Within r2SCAN meta-GGA, Rb$_2$KNpO$_5$ (space group Immm, no. 71) is found to have a ΔE(VB1–VB2) of 0.09 eV.
Within r2SCAN meta-GGA, indium trihydroxide (space group R$\bar{3}$, no. 148) is found to have a ΔE(VB1–VB2) of 0.00 eV.
strontium pyroniobate (space group Cmcm, no. 63) was studied in r2SCAN meta-GGA, where its ΔE(VB1–VB2) equals 0.01 eV.
Y3AgO6 (space group P-1) was studied in r2SCAN meta-GGA, where its ΔE(VB1–VB2) equals 0.15 eV.
MgSn$_2$Se$_4$ (space group C2, no. 5) was studied in r²SCAN+rVV10, where its ΔE(VB1–VB2) equals 0.97 eV.
Within r²SCAN+U, BiCu$_3$Co$_4$O$_{12}$ (space group Im$\bar{3}$, no. 204) is found to have a ΔE(VB1–VB2) of 0.26 eV.
Bi$_3$SbS$_6$ (space group Cmc2$_1$, no. 36) was studied in r²SCAN+rVV10, where its ΔE(VB1–VB2) equals 0.33 eV.
K$_2$Ca$_2$SbP (space group P4mm, no. 99) was studied in r²SCAN+rVV10, where its ΔE(VB1–VB2) equals 0.00 eV.
Within r²SCAN+rVV10, Ba$_3$BiP (space group P2$_1$/c, no. 14) is found to have a ΔE(VB1–VB2) of 0.00 eV.
Within r2SCAN meta-GGA, ZnSnAsP (space group Cc, no. 9) is found to have a ΔE(VB1–VB2) of 0.00 eV.
TlSrNbS$_4$ (space group P2$_1$/m, no. 11) was studied in r²SCAN+rVV10, where its ΔE(VB1–VB2) equals 0.01 eV.
NaLi$_2$YBi$_2$ (space group P$\bar{3}$m1, no. 164) was studied in r2SCAN meta-GGA, where its ΔE(VB1–VB2) equals 0.37 eV.
K$_3$PaTe$_4$ (space group Cmmm, no. 65) was studied in r²SCAN+rVV10, where its ΔE(VB1–VB2) equals 0.15 eV.
KBe$_2$AlF$_8$ (space group R$\bar{3}$m, no. 166) was studied in r2SCAN meta-GGA, where its ΔE(VB1–VB2) equals 0.00 eV.
Within r²SCAN+rVV10, HgZn3Se4 (space group Pmn21) is found to have a ΔE(VB1–VB2) of 0.00 eV.
Within r²SCAN+rVV10, LiI (space group Fm-3m) is found to have a ΔE(VB1–VB2) of 0.00 eV.